Computed values

AlGaSb2(001)–RuAl interface | DFT (r2SCAN) | interface energy per unit area: 0.76 J/m2
PdCu on AlN(000-1) | DFT (r2SCAN) | interface energy per unit area: 2.36 J/m2